Simulation summary

Al4La7RbSi4As2Te2 (R-3m, no. 166) | r²SCAN+rVV10 | surface energy of the lowest termination of the easiest face: 0.54 J/m²